At the r2SCAN meta-GGA level, tetragonal chromium molybdenum oxide CrMoO₆ (P4/mbm) shows a unit-cell volume of 194.6 Å³ and a number of formula units Z of 2. According to r²SCAN+rVV10, orthorhombic cesium yttrium palladium antimonide Cs₃Y₂PdSb₃ (Pmmn) has a unit-cell volume (18 atoms) of 665.6 Å³.